Simulation summary

As6GdS35Sb17Te (space group P1) by HSE06 → calculated Eg 1.91 eV
AsRuSe (space group P2_1/c) by PBEsol (remark: without LO-TO splitting) → highest phonon wavenumber at q = 0 (without LO–TO splitting) 312 cm^-1
CeCuKTe3 (space group Cmcm) by r²SCAN+rVV10 shifted to the HSE06 gap → calculated absorption threshold measured from the band-gap energy 0.36 eV, photon energy hν at the 10 per micron onset of direct absorption 1.74 eV, direct absorption coefficient at 589 nm 38 per μm, ideal solar cell efficiency for a 0.5 μm thick absorber with direct absorption only 22.8 %
Ca4Fe3H22Mg4 (space group P-43m) by r2SCAN (remark: signs depend on the cell's orientation) → lattice contribution to the linear electro-optic coefficient r41 1.18 pm/V
Sc3MoRu4 (space group P4/mmm) by LAK → V/N 16.7 Å^3/atom
Ag3In2Y (space group C2/m) by r2SCAN → average Bader volume of Y 17.6 Å^3, average Bader volume of Ag 21.5 Å^3, average Bader volume of In 23.1 Å^3
Ir by r2SCAN → E_coh 7.10 eV per atom [measured: cohesive energy = 6.93 eV per atom (sublimation energy)]
SiTaTi (space group P-62m) by BLYP → density of electronic states g(E) within roughly 0.2 eV on either side of the Fermi level 0.899 states/eV per atom
AuNiPdZn (space group F-43m) by r2SCAN → imaginary part of the interband dielectric function at 0.5 eV 86, imaginary part of the interband dielectric function at 0.75 eV 39, imaginary part of the interband dielectric function at 1 eV 28, imaginary part of the interband dielectric function at 1.25 eV 21, imaginary part of the interband dielectric function at 1.5 eV 16, imaginary part of the interband dielectric function at 2 eV 16
GaLi2Pt (space group F-43m) by r2SCAN → K0 92 GPa
Bi2O6Sr (space group P6_3/mcm), p-type transport by r²SCAN + SOC → thermopower S with 1e+18 carriers/cm³ at 900 K 814 uV/K, thermopower S with 1e+19 carriers/cm³ at 900 K 616 uV/K, thermopower S with 1e+20 carriers/cm³ at 900 K 418 uV/K, thermopower S with 1e+21 carriers/cm³ at 900 K 226 uV/K
SrCa(CO3)2 (space group R-3) by r2SCAN → G 27 GPa, Young's modulus E 72 GPa